{"compound": "Ba₂Cr₆O₁₅Sr", "space_group": "C2, #5", "method": "PBE+U", "remark": "another spin order may be lower", "net moment per formula unit [μB]": 12.0}
{"compound": "BiPdSb", "space_group": "P2₁3, #198", "method": "r2SCAN", "net moment per formula unit [μB]": 0.00}